Computed values

r²SCAN+rVV10 gives YBiSe₃ [No. 160] a bulk modulus of 34 GPa.
r²SCAN predicts that ScRh₆Ga₅ [No. 65] has a bulk modulus of 201 GPa.
r²SCAN predicts that Sr₄SnRuO₈ [No. 123] has a bulk modulus of 134 GPa.
r²SCAN predicts that FeNi8 [P-31m] has a bulk modulus of 216 GPa.
GGA-PBEsol predicts that Sr₅TeS₃Se [No. 8] has a bulk modulus of 46 GPa.
r²SCAN gives spinel copper thiochromite a bulk modulus of 97 GPa.
r²SCAN gives Ca₂RhZn₆ [No. 164] a bulk modulus of 71 GPa.
r²SCAN gives Zr₂NTe [No. 160] a bulk modulus of 143 GPa.
r²SCAN predicts that Mg3Hg2STe4 [R3m] has a bulk modulus of 41 GPa.
r²SCAN predicts that HgCu₇ [No. 225] has a bulk modulus of 147 GPa.
r²SCAN+rVV10 gives SrBi₂S₄ [No. 62] a bulk modulus of 48 GPa.
r²SCAN+U gives ZnCoF6 [R-3] a bulk modulus of 44 GPa.
r²SCAN gives TmMn₆Ge₆ [No. 191] a bulk modulus of 136 GPa.
BEEF-vdW gives calcium indate [No. 227] a bulk modulus of 116 GPa.
r²SCAN+U gives K₂V₃O₈ fresnoite a bulk modulus of 42 GPa.
PET-OMat-S (machine-learned potential) gives Ca₂MgNi₂ [No. 71] a bulk modulus of 50 GPa.